Simulation summary

revPBE gives β-lithium aluminide (at 15 GPa) (remark: doubtful) a mean density of states in a window of roughly ±0.2 eV centred on E_F of 0.150 states/eV per atom.